With r2SCAN, we obtain for Mg3InSn2 (space group C2/c, monoclinic) a states at Fermi level with spin-orbit coupling of 0.32 per eV per atom. With r2SCAN, we obtain for Y3Pt2Ag (space group Cmmm, orthorhombic) a states at Fermi level with spin-orbit coupling of 0.59 per eV per atom. Calculations on Y3AuC (space group Pnma) with r2SCAN yield a states at Fermi level with spin-orbit coupling of 0.77 per eV per atom. Calculations on Hf2VAl3 (space group P63/mmc, hexagonal) with r2SCAN yield a states at Fermi level with spin-orbit coupling of 0.27 per eV per atom and a cohesive energy with spin-orbit coupling of 5.03 eV/atom. With r2SCAN, we obtain for Y6BiAs2P3 (space group C2/m, monoclinic) a states at Fermi level with spin-orbit coupling of 0.11 per eV per atom. With r2SCAN, we obtain for CoPt (space group R-3m, rhombohedral) a states at Fermi level with spin-orbit coupling of 0.84 per eV per atom and a cohesive energy with spin-orbit coupling of 4.89 eV/atom. With r2SCAN, we obtain for Hf2MoPd (space group Fm-3m) a states at Fermi level with spin-orbit coupling of 0.39 per eV per atom. With r2SCAN+rVV10, we obtain for BaIrAuSb2 (space group P4/nmm, tetragonal) a states at Fermi level with spin-orbit coupling of 0.36 per eV per atom. Calculations on BaAu2Si2 (space group Fddd) with r2SCAN yield a states at Fermi level with spin-orbit coupling of 0.28 per eV per atom. Calculations on Sc3Rh2PtGa3 (space group P-62m, hexagonal) with r2SCAN yield a states at Fermi level with spin-orbit coupling of 0.64 per eV per atom. Calculations on MgTiIr4Zn2 (space group P4/mmm, tetragonal) with r2SCAN yield a states at Fermi level with spin-orbit coupling of 0.34 per eV per atom and a cohesive energy with spin-orbit coupling of 4.88 eV/atom. With r2SCAN, we obtain for Ir5Zn2GaB2 (space group P4/mbm, tetragonal) a states at Fermi level with spin-orbit coupling of 0.22 per eV per atom.